First-principles data

With r2SCAN, we obtain for the (0001) surface of Y10In3Sn3 (P-62m) (ending in 2 Y over Y3In3) an electron work function of 2.39 eV. Calculations on intermetallic YPtCu(101) (Pnma) with r2SCAN yield an electron work function of 3.95 eV. Calculations on the (110) surface of BaAs3 (C2/m) (ending in half a plane of As over Ba) with r²SCAN+rVV10 yield an electron work function of 2.99 eV. With r2SCAN, we obtain for the (10-11) facet of Y2Mn3Ge (yttrium manganese germanide) (R-3m) an electron work function of 3.01 eV.